When tetragonal Sr2RhPd3Ga4 (space group No. 115) is calculated with r²SCAN, the field gradient Vzz (Sr) is -0.76 ×10²¹ V/m², the field gradient's asymmetry (Sr) is 0.94, the quadrupole coupling size (Sr) is 5.59 MHz, the highest NQR line (Sr) is 0.862 MHz, the field gradient Vzz (Rh) is 2.89 ×10²¹ V/m² and the field gradient's asymmetry (Rh) is 0.00.

When tetragonal Na6RaO4 (space group No. 137) is calculated with r²SCAN, the field gradient Vzz (Ra) is 8.60 ×10²¹ V/m², the field gradient's asymmetry (Ra) is 0.00, the field gradient Vzz (O) is -2.94 ×10²¹ V/m², the field gradient's asymmetry (O) is 0.50, the quadrupole coupling size (O) is 1.82 MHz and the highest NQR line (O) is 0.522 MHz.

We ran r²SCAN+U on BaCo2(PO4)2 (space group R-3) and found that its field gradient Vzz (Ba) is 10.8 ×10²¹ V/m², its field gradient's asymmetry (Ba) is 0.00, its quadrupole coupling size (Ba) is 61.5 MHz, its highest NQR line (Ba) is 30.7 MHz, its field gradient Vzz (Co) is 10.7 ×10²¹ V/m² and its field gradient's asymmetry (Co) is 0.00.

We ran r²SCAN+rVV10 on hexagonal yttrium monotelluride (space group No. 194) and found that its field gradient Vzz (Y) is -1.79 ×10²¹ V/m² and its field gradient's asymmetry (Y) is 0.00.